Computed values

When Ba1 P2 Pd5 (#71) is calculated with r²SCAN, the ΔE<sub>hull</sub> is 21 meV/atom, the E<sub>coh</sub> per atom is 4.37 eV per atom, the density of states at the Fermi energy is 0.63 per eV per atom, the bare electronic specific heat coefficient γ is 12.00 mJ/(mol K²) and the density ρ is 8.48 g cm⁻³.

When Ag3 Mg4 Rh2 (#164) is calculated with r²SCAN, the ΔE<sub>hull</sub> is 57 meV/atom, the E<sub>coh</sub> per atom is 3.21 eV per atom, the density of states at the Fermi energy is 0.30 per eV per atom, the bare electronic specific heat coefficient γ is 6.30 mJ/(mol K²) and the density ρ is 7.10 g cm⁻³.

When Al3 Pd2 Sr2 (#12) is calculated with r²SCAN, the ΔE<sub>hull</sub> is 8 meV/atom, the E<sub>coh</sub> per atom is 3.89 eV per atom, the density of states at the Fermi energy is 0.43 per eV per atom, the bare electronic specific heat coefficient γ is 7.07 mJ/(mol K²) and the density ρ is 4.93 g cm⁻³.

When Al5 Cu1 Fe1 La1 (#44) is calculated with r²SCAN, the ΔE<sub>hull</sub> is 49 meV/atom, the E<sub>coh</sub> per atom is 4.17 eV per atom, the density of states at the Fermi energy is 0.27 per eV per atom, the bare electronic specific heat coefficient γ is 5.04 mJ/(mol K²) and the density ρ is 4.66 g cm⁻³.

We ran r²SCAN on Rh6 Sb1 Sn1 (#225) and found that its ΔE<sub>hull</sub> is 33 meV/atom, its E<sub>coh</sub> per atom is 5.06 eV per atom, its density of states at the Fermi energy is 0.81 per eV per atom, its bare electronic specific heat coefficient γ is 15.20 mJ/(mol K²), its density ρ is 11.78 g cm⁻³ and its E<sub>form</sub> (SOC) is -0.246 eV per atom.

We ran r²SCAN+rVV10 on Cl3 H2 Zr1 (#194) and found that its ΔE<sub>hull</sub> is 39 meV/atom, its E<sub>coh</sub> per atom is 3.83 eV per atom, its density of states at the Fermi energy is 0.07 per eV per atom, its bare electronic specific heat coefficient γ is 0.96 mJ/(mol K²) and its density ρ is 2.49 g cm⁻³.

When Cu2 Ge1 Te3 (diamond type) is measured, the density is 6.14 g/cm³ (experimental). When Cu2 Ge1 Te3 (phase not stated) is measured, the formation enthalpy is -92 kJ/mol (298 K, EMF). We ran r²SCAN+rVV10 on Cu2 Ge1 Te3 (#9) and found that its ΔE<sub>hull</sub> is 17 meV/atom, its E<sub>coh</sub> per atom is 3.40 eV per atom, its density of states at the Fermi energy is 0.07 per eV per atom, its bare electronic specific heat coefficient γ is 0.96 mJ/(mol K²), its density ρ is 6.11 g cm⁻³ and its E<sub>form</sub> (SOC) is -0.090 eV per atom.

When Ga1 In1 Pt1 (#62) is calculated with r²SCAN, the ΔE<sub>hull</sub> is 38 meV/atom, the E<sub>coh</sub> per atom is 4.22 eV per atom, the density of states at the Fermi energy is 0.38 per eV per atom, the bare electronic specific heat coefficient γ is 2.67 mJ/(mol K²), the density ρ is 10.66 g cm⁻³ and the E<sub>form</sub> (SOC) is -0.567 eV per atom.

We ran r²SCAN on Ag3 Ba2 Ge4 In1 (#115) and found that its ΔE<sub>hull</sub> is 53 meV/atom, its E<sub>coh</sub> per atom is 3.41 eV per atom, its density of states at the Fermi energy is 0.35 per eV per atom, its bare electronic specific heat coefficient γ is 8.3 mJ/(mol K²) and its density ρ is 7.02 g cm⁻³.

We ran r²SCAN on In2 Ir12 Si7 (#174) and found that its ΔE<sub>hull</sub> is 83 meV/atom, its E<sub>coh</sub> per atom is 6.38 eV per atom, its density of states at the Fermi energy is 0.35 per eV per atom, its bare electronic specific heat coefficient γ is 17.4 mJ/(mol K²), its density ρ is 14.65 g cm⁻³ and its E<sub>form</sub> (SOC) is -0.496 eV per atom.

We ran r²SCAN on Ce1 Co2 P2 Pa1 (#164) and found that its ΔE<sub>hull</sub> is 14 meV/atom, its E<sub>coh</sub> per atom is 5.55 eV per atom, its density of states at the Fermi energy is 0.44 per eV per atom, its bare electronic specific heat coefficient γ is 6.24 mJ/(mol K²), its density ρ is 8.99 g cm⁻³ and its E<sub>form</sub> (SOC) is -1.136 eV per atom.

We ran r²SCAN on Ag3 Mg2 O6 Pt1 (#12) and found that its ΔE<sub>hull</sub> is 0.0 meV/atom, its E<sub>coh</sub> per atom is 4.18 eV per atom, its density of states at the Fermi energy is 0.58 per eV per atom, its bare electronic specific heat coefficient γ is 16.6 mJ/(mol K²), its density ρ is 7.35 g cm⁻³ and its E<sub>form</sub> (SOC) is -1.297 eV per atom.

We ran r²SCAN on Sr2Ag4Ga3Ge (P-4m2) and found that its ΔE<sub>hull</sub> is 96 meV/atom, its E<sub>coh</sub> per atom is 3.04 eV per atom, its density of states at the Fermi energy is 0.41 per eV per atom, its bare electronic specific heat coefficient γ is 9.6 mJ/(mol K²) and its density ρ is 6.74 g cm⁻³.

When Pd3 Sc2 Ti1 (#65) is calculated with r²SCAN, the ΔE<sub>hull</sub> is 49 meV/atom, the E<sub>coh</sub> per atom is 4.92 eV per atom, the density of states at the Fermi energy is 0.69 per eV per atom, the bare electronic specific heat coefficient γ is 9.78 mJ/(mol K²) and the density ρ is 7.30 g cm⁻³.

When As4 Hf2 Ni2 Rh2 Zr1 (#6) is calculated with r²SCAN, the ΔE<sub>hull</sub> is 73 meV/atom, the E<sub>coh</sub> per atom is 5.41 eV per atom, the density of states at the Fermi energy is 0.64 per eV per atom, the bare electronic specific heat coefficient γ is 16.5 mJ/(mol K²), the density ρ is 9.74 g cm⁻³ and the E<sub>form</sub> (SOC) is -0.856 eV per atom.

When Bi1 Ni4 O8 (#148) is calculated with r²SCAN+U, the ΔE<sub>hull</sub> is 133 meV/atom, the density of states at the Fermi energy is 0.06 per eV per atom, the bare electronic specific heat coefficient γ is 1.8 mJ/(mol K²), the density ρ is 6.40 g cm⁻³ and the E<sub>form</sub> (SOC) is -0.876 eV per atom.